DFT results

DFT (r2SCAN) gives CaMoON2 (P1) an electron band mass of 0.80 m_0. MS2 gives MoInO4 (Cmmm) (remark: doubtful) an electron band mass of 1.30 m_0. LAK predicts that PbCd3S4 (Pm) (under biaxial strain of +2.25% in the (001) plane) has an electron band mass of 0.32 m_0. r²SCAN+rVV10 predicts that Ba2TeS (P63/mmc) has an electron band mass of 0.53 m_0. DFT-LDA predicts that caesium lead chloride (Pm-3m) (in the unit cell of CsPbBr3) has an electron band mass of 0.26 m_0. r²SCAN+rVV10 predicts that C15H12Br2N2O3 (Cc) has an electron band mass of 2.00 m_0. DFT (r2SCAN) gives Y3GaO6 (R3) an electron band mass of 0.47 m_0. DFT (PBEsol) gives Sc2InAlN4 (P4mm) (remark: doubtful: the gap is so narrow that the bands may be inverted) an electron band mass of 0.25 m_0. r²SCAN+rVV10 gives HgGaCl (P3m1) an electron band mass of 0.29 m_0. DFT (r2SCAN) gives Na4BaHg3F12 (Im-3) an electron band mass of 0.72 m_0. DFT (r2SCAN) gives ZnGaPS (R3m) an electron band mass of 0.36 m_0. r²SCAN+U+rVV10 gives Fe2(TeO3)Cl2 (P21/m) an electron band mass of 2.00 m_0. DFT (r2SCAN) gives NaAgHgGeSSe3 (P1) an electron band mass of 0.14 m_0. rev-vdW-DF2 gives CaAsS3 (R-3) an electron band mass of 0.83 m_0. DFT (r2SCAN) gives InAlSe3 (Cc) an electron band mass of 0.21 m_0. DFT (r2SCAN) predicts that Sn2Pb2GeSTe4 (Imm2) (under biaxial strain of +1% in the (001) plane, other dimensions fixed) (remark: doubtful) has an electron band mass of 0.38 m_0.